DFT results

| formula | symmetry | system | method | remark | result |
|---|---|---|---|---|---|
| anti-K2NiF4-type Ba4As2O | - | V_As^{×}, As-rich | r²SCAN+rVV10 | - | defect formation energy (no ionic relaxation) 3.99 eV |
| alpha-BaZn2As2 | Pnma | V_Zn^{×}, site 4c at 0.1 0.25 0.05, Zn-rich | r2SCAN meta-GGA | - | defect formation energy (no ionic relaxation) 1.56 eV; total magnetic moment change ΔM 0.0 μB |
| Cu2MgSiTe4 | I-42m | V_Si^{×}, Si-rich | r²SCAN+rVV10 | - | defect formation energy (no ionic relaxation) 2.35 eV |
| Zr2Al3 | Fdd2 | V_Al^{×}, site 16b at 0.07 0.12 0.51, Al-rich | r2SCAN meta-GGA | - | defect formation energy (no ionic relaxation) 2.73 eV; total magnetic moment change ΔM 0.0 μB |
| Ba2IrO5 | Pnma | neutral Ba vacancy, site 4c at 0.02 0.25 0.21, Ba-rich | r2SCAN meta-GGA | - | defect formation energy (no ionic relaxation) 8.82 eV |
| Co2CrGa | Fm-3m | V_Cr^{×}, Cr-rich | r2SCAN meta-GGA | ends as Co on Cr's site beside a vacancy of Co | defect formation energy (no ionic relaxation) 2.63 eV; total magnetic moment change ΔM 3.7 μB |
| BaNb7O9 | P4/mmm | V_O^{×}, site 1c at 0.5 0.5 0, O-rich | r2SCAN meta-GGA | - | defect formation energy (no ionic relaxation) 5.61 eV; total magnetic moment change ΔM 0.0 μB |
| NbO | Pm-3m | neutral O vacancy, O-rich | r2SCAN meta-GGA | - | defect formation energy (no ionic relaxation) 6.44 eV; total magnetic moment change ΔM 0.0 μB |
| LuTa7O19 | P-6c2 | V_Ta^{×}, site 12l at 0.03 0.33 0.16, Ta-rich | r2SCAN meta-GGA | - | defect formation energy (no ionic relaxation) 20.46 eV; total magnetic moment change ΔM 1 μB |
| cubic perovskite BaZrO3 | - | V_O^{×}, O-rich | r2SCAN meta-GGA | - | defect formation energy (no ionic relaxation) 7.04 eV; total magnetic moment change ΔM 0.0 μB |
| Heusler Co2MnSi | Fm-3m | V_Mn^{×}, Mn-rich | r2SCAN meta-GGA | ends as Co on Mn's site beside a vacancy of Co | defect formation energy (no ionic relaxation) 2.82 eV; total magnetic moment change ΔM -1 μB |
| YGa2 | P6/mmm | V_Y^{×}, Y-rich | r2SCAN meta-GGA | - | defect formation energy (no ionic relaxation) 4.12 eV |
| Pb7SnTe8 | Fm-3m | neutral Sn vacancy, Sn-rich | r²SCAN+rVV10 | - | defect formation energy (no ionic relaxation) 1.17 eV; total magnetic moment change ΔM 0.0 μB |
| LaCoC2 | Cc | V_La^{×}, La-rich | r2SCAN meta-GGA | - | defect formation energy (no ionic relaxation) 5.05 eV |
| Ba3BiP | Pnma | V_P^{×}, P-rich | r²SCAN+rVV10 | - | defect formation energy (no ionic relaxation) 3.35 eV |
| wurtzite-stannite Cu2ZnGeS4 | Pmn21 | neutral Cu vacancy, Cu-rich | r2SCAN meta-GGA | - | defect formation energy (no ionic relaxation) 0.70 eV |